First-principles data

- Ga3Al3N4As2 [P3m1]: MACE-MPA-0 (machine-learned potential) formation energy -0.6 eV/atom
- Ca2FePdN [P4/mmm]: DFT (r2SCAN) formation energy -0.7 eV/atom
- Na2SrAsH [P4/mmm]: DFT (r2SCAN) formation energy -0.7 eV/atom
- AlGaYb [#194]: DFT (r2SCAN) formation energy -0.5 eV/atom
- AuCa3Ni [#12]: DFT (r2SCAN) formation energy -0.4 eV/atom
- Pr2InGe2 [P4/mbm]: DFT (r2SCAN) formation energy -0.8 eV/atom
- Sc7InS5 [Cmcm]: DFT (r2SCAN) formation energy -1.7 eV/atom
- Fe2O8P2Sr [#14]: r2SCAN+U formation energy -2.5 eV/atom
- monoclinic gallium telluride: revPBE (remark: it relaxed far from the starting structure) formation energy -0.4 eV/atom; vs experiment: formation enthalpy -78.8 kJ/mol (298 K, calorimetry)
- BN4PSi [#146]: AM05 (remark: doubtful: it includes the strain energy of another functional's geometry) formation energy -0.9 eV/atom
- Y2HfCo9 [R-3m]: DFT (r2SCAN) formation energy -0.1 eV/atom
- Fe2Pt8V [#12]: DFT (r2SCAN) formation energy -0.3 eV/atom
- Mg2Sn3O8 [P63mc]: hybrid DFT (HSE06) formation energy -2.0 eV/atom
- Li3O8Y3Zr [#21]: DFT (r2SCAN) formation energy -3.3 eV/atom
- Mo4SeTe7 [#8]: r2SCAN+rVV10 formation energy -0.3 eV/atom
- Cd2Si2Sr [#139]: MS-B86bl (remark: doubtful: it includes the strain energy of another functional's geometry) formation energy -0.2 eV/atom
- CaCuLa2Sr [#123]: DFT (PBEsol) formation energy 0.1 eV/atom
- LaNiSn3 [#107]: r2SCAN+rVV10 formation energy -0.6 eV/atom
- CoPdRu2Si6W2 [#42]: DFT-LDA (remark: doubtful: it includes the strain energy of another functional's geometry) formation energy -0.2 eV/atom
- AgLi2PSSe3 [#8]: DFT (r2SCAN) formation energy -0.7 eV/atom
- Ag5Mg4Ta [#123]: hybrid DFT (HSE06) (remark: doubtful: it includes the strain energy of another functional's geometry) formation energy -0.1 eV/atom
- Ga3Al5Sb8 [R3m]: DFT (r2SCAN) formation energy -0.3 eV/atom
- Be2PoTe [#122]: HSE06+D3 formation energy -0.3 eV/atom
- Ir3Y2Zr [#164]: DFT (r2SCAN) formation energy -0.9 eV/atom